Computed values

[r2SCANh] orthorhombic bismuth orthotantalate (BiTaO4) (Cmc2_1): cell volume V (Z = 4) = 331.0 Å³
[PET-MAD-S 1.6 (machine-learned potential)] cryolite-type sodium hexafluoroindate: unit-cell volume (Z = 2) = 265.5 Å³
[r2SCAN+rVV10] monoclinic ORh2S2 (P2_1/m): unit-cell volume = 151.4 Å³, number of formula units Z = 2
[r2SCAN+rVV10] orthorhombic Se5V (Cmcm): conventional cell volume (24 atoms) = 572.6 Å³